{"formula": "Fe2Ir3Zn", "sg": "P4/mmm, No. 123", "case": "iridium-193 Mössbauer spectra", "xc": "DFT-r2SCAN", "⟨δ⟩ relative to Ir metal [mm/s]": -0.45}
{"formula": "Y5Ir19P12", "sg": "P-62m, No. 189", "case": "iridium-193 Mössbauer spectra", "xc": "DFT-r2SCAN", "⟨δ⟩ relative to Ir metal [mm/s]": -0.82}
{"formula": "Sr3Ir4Zn2", "sg": "C2/m, No. 12", "case": "iridium-193 Mössbauer spectra", "xc": "DFT-r2SCAN", "⟨δ⟩ relative to Ir metal [mm/s]": 1.48}